First-principles data

RbGeH (P21/m)
functional: r2SCAN+rVV10 shifted to the HSE06 gap
theoretical absorption onset relative to the band gap: 0.13 eV
direct optical absorption onset E_onset at 10 μm⁻¹: 1.82 eV
photovoltaic efficiency limit of a 0.5 μm film from direct optical transitions: 27.9 %

CuCo2Fe3(PO4)6 (R3)
functional: r2SCAN+U shifted to the HSE06 gap
theoretical absorption onset relative to the band gap: 0.15 eV
direct optical absorption onset E_onset at 10 μm⁻¹: 1.88 eV
direct-transition absorption coefficient α(589 nm): 9.4 per μm
photovoltaic efficiency limit of a 0.5 μm film from direct optical transitions: 24.6 %

Rb2NpW3O12 (R-3m)
functional: r2SCAN shifted to the HSE06 gap
theoretical absorption onset relative to the band gap: 0.21 eV
direct optical absorption onset E_onset at 10 μm⁻¹: 2.78 eV
direct-transition absorption coefficient α(589 nm): 0.00 per μm
photovoltaic efficiency limit of a 0.5 μm film from direct optical transitions: 11.9 %

Y3Re2O10 (C2/m)
functional: r2SCAN shifted to the HSE06 gap
theoretical absorption onset relative to the band gap: 0.20 eV
direct optical absorption onset E_onset at 10 μm⁻¹: 1.47 eV
photovoltaic efficiency limit of a 0.5 μm film from direct optical transitions: 20.5 %

CsCeHgTe3 (Cmcm)
functional: r2SCAN+rVV10 shifted to the HSE06 gap
theoretical absorption onset relative to the band gap: 0.71 eV
direct optical absorption onset E_onset at 10 μm⁻¹: 3.12 eV
direct-transition absorption coefficient α(589 nm): 0.30 per μm
photovoltaic efficiency limit of a 0.5 μm film from direct optical transitions: 8.7 %

MgV3O4F4 (Pm)
functional: r2SCAN+U shifted to the HSE06 gap
theoretical absorption onset relative to the band gap: 0.01 eV
direct optical absorption onset E_onset at 10 μm⁻¹: 1.96 eV
direct-transition absorption coefficient α(589 nm): 9.4 per μm
photovoltaic efficiency limit of a 0.5 μm film from direct optical transitions: 26.1 %

NdSe2 (P21/c)
functional: r2SCAN+rVV10 shifted to the HSE06 gap
remark: 4f levels left out
theoretical absorption onset relative to the band gap: 1.34 eV
direct optical absorption onset E_onset at 10 μm⁻¹: 1.81 eV
photovoltaic efficiency limit of a 0.5 μm film from direct optical transitions: 3.1 %

MnIn2PuO8 (Cmmm)
functional: r2SCAN shifted to the HSE06 gap
theoretical absorption onset relative to the band gap: 0.31 eV
direct optical absorption onset E_onset at 10 μm⁻¹: 2.65 eV
direct-transition absorption coefficient α(589 nm): 0.15 per μm
photovoltaic efficiency limit of a 0.5 μm film from direct optical transitions: 16.1 %